Simulation summary

r2SCAN+rVV10 with HSE06 band edges run on Fm3̄m Mg₂Ge (110) on top of R3̄c LaAlO₃ (101̄4) finished: hole barrier from Mg₂Ge into LaAlO₃ = 4.42 eV, electron barrier from LaAlO₃ into Mg₂Ge = -0.406 eV